Compound	Space group	Case	Theory	Remark	Result
MoN	P63/mmc	dilute Mn solute	r²SCAN	it replaces Mo	solution enthalpy at the solid solubility limit 0.14 eV; volume difference relative to the pure host -0.3 Å³ per solute atom; μ_solute 3.6 μB
orthorhombic TiRu3O8	Immm	Bi at infinite dilution	r²SCAN	it replaces Ru	solution enthalpy at the solid solubility limit 1.42 eV; volume difference relative to the pure host 10.3 Å³ per solute atom
L12 ScAl3	Pm-3m	dilute Mn solute	r²SCAN	it replaces Sc	solution enthalpy at the solid solubility limit 0.35 eV; volume difference relative to the pure host -6.5 Å³ per solute atom; μ_solute 3.6 μB
C54 TiSi2	Fddd	dilute Ta solute	r²SCAN	it replaces Ti	solution enthalpy at the solid solubility limit -0.06 eV; volume difference relative to the pure host 1.1 Å³ per solute atom
full-Heusler Co2FeAl	-	Si at infinite dilution	r²SCAN	it replaces Al	solution enthalpy at the solid solubility limit -0.08 eV; volume difference relative to the pure host -1.6 Å³ per solute atom
orthorhombic VCr2C	Cmcm	Nb at infinite dilution	r²SCAN	it replaces V	solution enthalpy at the solid solubility limit 0.49 eV; volume difference relative to the pure host 4.6 Å³ per solute atom
tetragonal Zr4CuP	P4/mcc	Ba at infinite dilution	r²SCAN	it replaces Cu	solution enthalpy at the solid solubility limit 2.61 eV; volume difference relative to the pure host 15.2 Å³ per solute atom
tetragonal NbAs	I4_1md	Al at infinite dilution	r²SCAN	it replaces As	solution enthalpy at the solid solubility limit 1.87 eV; volume difference relative to the pure host 2.2 Å³ per solute atom
tetragonal V3B2	P4/mbm	dilute O_B center	r²SCAN	-	solution enthalpy at the solid solubility limit 2.35 eV; volume difference relative to the pure host -0.1 Å³ per solute atom
PdIn	Pm-3m	dilute Pt solute	r²SCAN	it replaces Pd	solution enthalpy at the solid solubility limit 0.31 eV; volume difference relative to the pure host 0.7 Å³ per solute atom